Calculated properties

monoclinic In3Tl3Se2S4 [C2/m], (131) surface by r²SCAN => surface energy per unit area 0.2 J/m²
tetragonal ordered Hg0.4Zn0.6Te [I-42d] by r2SCAN+rVV10 => calculated band gap Eg 0.8 eV
monoclinic ordered CuTe0.5Se1.5 [Cc] by r2SCAN + SOC (remark: The undoped crystal's own electrons and holes change the coefficient by 10 μV/K or more up to 10¹⁹ per cm³ at 600 K and up to 10²⁰ at 900 K, and the second set's often at heavier doping and lower temperature too. Those values hang on the gap, and on giving electrons and holes the same relaxation time. r2SCAN usually makes a gap too narrow. HSE06 gives these bands a gap of 0.97 eV) => intrinsic electrical conductivity divided by the relaxation time at 300 K 0.00047 ×10¹⁸ per Ω m s, intrinsic electrical conductivity divided by the relaxation time at 600 K 0.093 ×10¹⁸ per Ω m s, intrinsic electrical conductivity divided by the relaxation time at 900 K 0.72 ×10¹⁸ per Ω m s
orthorhombic Rh2CoCa2 [Immm] by r²SCAN => g(EF) 0.48 per eV per atom